Computed values

BaNiTeO6 [P312] by r2SCAN+U => quadrupole coupling size (Ni) 6.84 MHz, highest NQR line (Ni) 3.42 MHz, field gradient Vzz (Te) 3.72 ×10²¹ V/m², field gradient's asymmetry (Te) 0.00, field gradient Vzz (O) -12.0 ×10²¹ V/m², field gradient's asymmetry (O) 0.71
Ag3TiBr2F6 [C2/m] by r2SCAN => quadrupole coupling size (Br) 172 MHz, highest NQR line (Br) 86.9 MHz
Sr2ZnSbP [Cmc21] by r2SCAN+rVV10 => quadrupole coupling size (Sb) 116 MHz, highest NQR line (Sb) 32.4 MHz, field gradient Vzz (P) 4.21 ×10²¹ V/m², field gradient's asymmetry (P) 0.66
C21H13NOS2 [P-1] by r2SCAN+rVV10 => quadrupole coupling size (N) 3.42 MHz, highest NQR line (N) 2.95 MHz
Ba4GaSb4 [P42/nmc] by r2SCAN+rVV10 => quadrupole coupling size (Ga) 2.72 MHz, highest NQR line (Ga) 1.36 MHz, field gradient Vzz (Sb) 23.2 ×10²¹ V/m², field gradient's asymmetry (Sb) 0.21, quadrupole coupling size (Sb) 305 MHz, highest NQR line (Sb) 90.8 MHz
Pd8AlGe2 [C2/m] by r2SCAN => quadrupole coupling size (Ge) 12.8 MHz, highest NQR line (Ge) 1.96 MHz
CsK2LaI6 [R3] by r2SCAN+rVV10 => quadrupole coupling size (La) 10.6 MHz, highest NQR line (La) 2.27 MHz
C17H15ClCuN2O2 [P-1] by r2SCAN+rVV10 => quadrupole coupling size (Cl) 9.88 MHz, highest NQR line (Cl) 4.96 MHz
Mg2CoIrP2 [Ibam] by r2SCAN => quadrupole coupling size (Co) 18.6 MHz, highest NQR line (Co) 3.98 MHz, field gradient Vzz (P) -4.94 ×10²¹ V/m², field gradient's asymmetry (P) 0.04
CsBaTa6Cl18 [P-31c] by r2SCAN+rVV10 => quadrupole coupling size (Ba) 6.98 MHz, highest NQR line (Ba) 3.49 MHz, field gradient Vzz (Ta) -23.6 ×10²¹ V/m², field gradient's asymmetry (Ta) 0.04, quadrupole coupling size (Ta) 1812 MHz, highest NQR line (Ta) 388 MHz
MgMoRh6 [P4/mmm] by r2SCAN => quadrupole coupling size (Mo) 1.56 MHz, highest NQR line (Mo) 0.468 MHz
La2Ru2Sn [C2/c] by r2SCAN => quadrupole coupling size (Ru) 10.9 MHz, highest NQR line (Ru) 2.93 MHz, field gradient Vzz (Sn) -9.44 ×10²¹ V/m², field gradient's asymmetry (Sn) 0.11
Hg2Zn2O2(SeO4)2·H2O [Pbcm] by r2SCAN => quadrupole coupling size (H) 0.205 MHz, highest NQR line (H) 0.159 MHz, field gradient Vzz (Se) -2.61 ×10²¹ V/m², field gradient's asymmetry (Se) 0.67
Cs2MgVCl6 [P-3m1] by r2SCAN+U+rVV10 => quadrupole coupling size (Mg) 1.28 MHz, highest NQR line (Mg) 0.384 MHz, field gradient Vzz (V) -0.164 ×10²¹ V/m², field gradient's asymmetry (V) 0.02, quadrupole coupling size (V) 0.206 MHz, highest NQR line (V) 0.044 MHz
Rb2BeTe2 [Ibam] by r2SCAN+rVV10 => quadrupole coupling size (Be) 0.050 MHz, highest NQR line (Be) 0.026 MHz, field gradient Vzz (Te) -17.1 ×10²¹ V/m², field gradient's asymmetry (Te) 0.26
BaRuO4 [P21/c] by r2SCAN => quadrupole coupling size (Ru) 55.9 MHz, highest NQR line (Ru) 15.6 MHz
MoMnFe [Imma] by r2SCAN => quadrupole coupling size (Mn) 19.7 MHz, highest NQR line (Mn) 5.47 MHz, field gradient Vzz (Fe) -2.73 ×10²¹ V/m², field gradient's asymmetry (Fe) 0.47
Mg14CoMnO16 [Pmmm] by r2SCAN+U => quadrupole coupling size (Mn) 14.6 MHz, highest NQR line (Mn) 4.36 MHz
Sr3ScNb2O9 [P-3m1] by r2SCAN => quadrupole coupling size (Nb) 1.37 MHz, highest NQR line (Nb) 0.229 MHz
LaZrP2 [R-3m] by r2SCAN => quadrupole coupling size (Zr) 7.58 MHz, highest NQR line (Zr) 2.27 MHz, field gradient Vzz (P) -0.29 ×10²¹ V/m², field gradient's asymmetry (P) 0.00
Nb4C2PS [P-6m2] by r2SCAN => quadrupole coupling size (S) 5.66 MHz, highest NQR line (S) 2.83 MHz
C16H20CoN14S2 [P-1] by r2SCAN+rVV10 => quadrupole coupling size (S) 34.8 MHz, highest NQR line (S) 17.4 MHz
BaCoAgP [P4/nmm] by r2SCAN => quadrupole coupling size (Co) 25.5 MHz, highest NQR line (Co) 5.46 MHz, field gradient Vzz (Ag) 12.6 ×10²¹ V/m², field gradient's asymmetry (Ag) 0.00, field gradient Vzz (P) 0.18 ×10²¹ V/m², field gradient's asymmetry (P) 0.00
Mg4AuIn2 [I4/mmm] by r2SCAN => quadrupole coupling size (In) 86.3 MHz, highest NQR line (In) 14.4 MHz
Ca2CuAu3Sn4 [P-4m2] by r2SCAN => quadrupole coupling size (Cu) 4.28 MHz, highest NQR line (Cu) 2.14 MHz
Rb2InGaF6 [R-3] by r2SCAN => quadrupole coupling size (In) 22.0 MHz, highest NQR line (In) 3.66 MHz, field gradient Vzz (Ga) 0.043 ×10²¹ V/m², field gradient's asymmetry (Ga) 0.00, quadrupole coupling size (Ga) 0.177 MHz, highest NQR line (Ga) 0.089 MHz
MgIrAs [Pnma] by r2SCAN => quadrupole coupling size (As) 44.0 MHz, highest NQR line (As) 24.8 MHz
K2ThF7 [C2/c] by r2SCAN => quadrupole coupling size (Th) 2849 MHz, highest NQR line (Th) 766 MHz
MgTi2Rh3 [P4/mmm] by r2SCAN => quadrupole coupling size (Ti) 6.74 MHz, highest NQR line (Ti) 1.44 MHz
CaNiP4O12 [C2/c] by r2SCAN+U => quadrupole coupling size (Ni) 6.05 MHz, highest NQR line (Ni) 3.05 MHz
SrMnPdAs2 [I-4m2] by r2SCAN => quadrupole coupling size (Mn) 13.9 MHz, highest NQR line (Mn) 3.69 MHz, field gradient Vzz (As) 13.3 ×10²¹ V/m², field gradient's asymmetry (As) 0.78, quadrupole coupling size (As) 100 MHz, highest NQR line (As) 54.8 MHz
Ni8Ga2B [Immm] by r2SCAN => quadrupole coupling size (B) 1.34 MHz, highest NQR line (B) 0.672 MHz